Simulation summary

ZnSiN₂ (zinc silicon nitride) (P-4m2)
functional: HSE06 hybrid DFT
volume of the conventional unit cell (4 atoms): 40.76 Å³

hexagonal chromium monohydride (P6₃/mmc)
functional: DFT (PBE)
cell volume: 26.88 Å³
number of atoms in the cell: 4